Calculated properties

Task: estimate the r²SCAN with spin–orbit coupling result for holes in magnesium indium gallium selenide MgInGaSe4 (space group I-4).
Answer: Seebeck coefficient at 900 K and a carrier concentration of 1e+18 cm⁻³ 774 uV/K, Seebeck coefficient at 900 K and a carrier concentration of 1e+19 cm⁻³ 576 uV/K, Seebeck coefficient at 900 K and a carrier concentration of 1e+20 cm⁻³ 379 uV/K and Seebeck coefficient at 900 K and a carrier concentration of 1e+21 cm⁻³ 192 uV/K